Calculated properties

Formula; Symmetry; System; Method; net spin moment [Bohr magnetons per atom]
C24H22CuN4O8; P-1, No. 2; -; r2SCAN+rVV10; 0.02
Mo2VSe2Te4; P3m1; -; rev-vdW-DF2; 0.09
CoCrO4·H2O; C2/c, No. 15; -; r2SCAN+U; 0.00
FeCl2F6; R-3; at 6 GPa; LDA+U; 0.22